First-principles data

PBE0 predicts that the vacancy-vacancy pair (V_{Hf}–V_{O}) in m-hafnium dioxide (remark: the host may rearrange around v_Hf–v_O(0)) has a (0/-2) defect level above the top of the valence band of 2.05 eV.
r²SCAN+rVV10 with HSE06 band edges gives the In vacancy in InBa2SbSe5 (space group Cmc21) (remark: further charges may be stable; By its imaginary polar vibration the perfect crystal would distort at 0 K, and these numbers are for the undistorted form) a (+3/+1) defect level above the top of the valence band of 0.14 eV, a (+3/+1) defect level below the bottom of the conduction band of 1.33 eV, a (+1/-3) defect level above the top of the valence band of 0.47 eV and a (+1/-3) defect level below the bottom of the conduction band of 1.00 eV.
hybrid DFT (HSE06) gives Al on Si's site in Be2Si2AsP3 (space group C2) a (0/-1) defect level above the top of the valence band of 0.06 eV and a (0/-1) defect level below the bottom of the conduction band of 1.62 eV.
hybrid DFT (HSE06) gives the H interstitial in Ga2CaAs2 (space group P63/mmc) a (0/-1) defect level above the top of the valence band of 0.00 eV and a (0/-1) defect level below the bottom of the conduction band of 0.48 eV.